{"formula": "NaCuP2O7", "sg": "Cc, no. 9", "xc": "DFT-r2SCAN", "c-axis hole mass m_h,c [mₑ]": 1.8, "hole mass along the b-axis [mₑ]": 15, "hole effective mass perpendicular to the bc plane [mₑ]": 41}